{"formula": "Ca3Al2Ge2", "sg": "Immm", "xc": "HSE06 + SOC", "Sc (undoped, 300 K) [uV/K]": -6, "Sc (undoped, 600 K) [uV/K]": -16, "Sc (undoped, 900 K) [uV/K]": -29}